Cd$_{2}$HgZnSe$_{4}$ [No. 8] by HSE06 (remark: without LO-TO splitting) → highest phonon wavenumber at q = 0 (without LO–TO splitting) 202 cm-1